Simulation summary

When the V_O–F_O center in zircon-type ZrSiO₄ is calculated with r2SCAN meta-GGA, the metastable transition level above valence band (+3/+2) is 3.22 eV, the metastable transition level above valence band (+2/+1) is 1.56 eV, the metastable transition level above valence band (+1/0) is 4.63 eV and the metastable transition level above valence band (0/-1) is 4.55 eV.
We ran r2SCAN meta-GGA on C on O's site next to Nb on Hf's site in monoclinic HfO2 in P21/c (remark: C_O–Nb_Hf(+7) may not be converged) and found that its metastable transition level above valence band (+7/+6) is 1.73 eV.
We ran r2SCAN meta-GGA on Y on Al's site next to a vacancy of Al in α-Al2O3 in R-3c (remark: Y_Al–v_Al can rearrange into a lower defect) and found that its metastable transition level above valence band (-1/-2) is 0.98 eV and its metastable transition level above valence band (-2/-3) is 1.39 eV.
When Sr on Hf's site next to a vacancy of O in HfZrO4 in Pc (an ordered alloy) is calculated with r2SCAN meta-GGA (remark: the host may rearrange around Sr_Hf–v_O(+2)), the metastable transition level above valence band (+2/+1) is -0.08 eV.
We ran HSE06 hybrid DFT on the Nb_Zr–Ge_Zr center in monoclinic zirconium(IV) oxide in P2₁/c and found that its metastable transition level above valence band (+1/0) is 3.86 eV, its metastable transition level below conduction band (+1/0) is 1.35 eV, its metastable transition level above valence band (0/-1) is 3.29 eV and its metastable transition level below conduction band (0/-1) is 1.91 eV.
When Zr on Sc's site in cubic Sc2O3 in Ia-3 is calculated with HSE06 hybrid DFT, the metastable transition level above valence band (+1/0) is 5.24 eV, the metastable transition level below conduction band (+1/0) is 0.46 eV, the metastable transition level above valence band (0/-1) is 5.19 eV and the metastable transition level below conduction band (0/-1) is 0.51 eV.
We ran r2SCAN meta-GGA on C on O's site in hexagonal La2O3 in P-3m1 (remark: the host may rearrange around C_O(+6); C_O(+6) may not be converged) and found that its metastable transition level above valence band (+6/+5) is 2.46 eV.
We ran HSE06 hybrid DFT on the N_O–Ge_Y center in cubic yttrium sesquioxide in Ia3̄ and found that its metastable transition level above valence band (+3/+2) is 1.97 eV, its metastable transition level below conduction band (+3/+2) is 3.69 eV, its metastable transition level above valence band (+2/+1) is 1.74 eV, its metastable transition level below conduction band (+2/+1) is 3.92 eV, its metastable transition level above valence band (0/-1) is 4.55 eV and its metastable transition level below conduction band (0/-1) is 1.11 eV.
We ran r2SCAN meta-GGA on Si on C's site next to Ti on Si's site in 4H-SiC in P63mc and found that its metastable transition level above valence band (+3/+2) is -0.19 eV and its metastable transition level above valence band (+2/+1) is -0.23 eV.
We ran HSE06 hybrid DFT on the Mg_In–C_P center in indium monophosphide (InP) (remark: the host may rearrange around C_P–Mg_In(+2)) and found that its metastable transition level above valence band (+2/+1) is 0.16 eV and its metastable transition level below conduction band (+2/+1) is 1.19 eV.
We ran HSE06 hybrid DFT on the Fᵢ–C_O center in low quartz (silicon(IV) oxide) (remark: C_O–F_i can rearrange into a lower defect) and found that its metastable transition level above valence band (+2/+1) is 0.49 eV, its metastable transition level below conduction band (+2/+1) is 7.29 eV, its metastable transition level above valence band (-1/-2) is 6.92 eV and its metastable transition level below conduction band (-1/-2) is 0.86 eV.